InGaBi2 [Amm2] | DFT-PBEsol | unit cell volume 1106 Å³ | number of formula units Z 8 | volume per atom 34.57 Å³
Th2Al2Se [R-3m, #166] | r2SCAN+rVV10 | unit cell volume (hexagonal axes) 371.6 Å³ | number of formula units Z 3 | volume per atom 24.77 Å³